Simulation summary

monoclinic Al₅GaP₂As₄ (C2, monoclinic)
functional: PBEsol
volume of the conventional unit cell (Z = 2): 419.3 Å³

monoclinic Ag₂ZnIn₂Se₄S (Cm, monoclinic)
functional: PET-OMat-S (machine-learned potential)
volume of the conventional unit cell: 540.5 Å³
number of atoms in the cell: 20
volume per atom: 27.03 Å³